Calculated properties

Y5In intermetallic in Amm2 by r2SCAN => shortest Y–Y distance 3.39 Å, Y–In nearest-neighbor distance 3.41 Å
Zr3N (zirconium nitride) in R-3c, (01-12) face by r2SCAN => surface energy γ 1.9 J/m2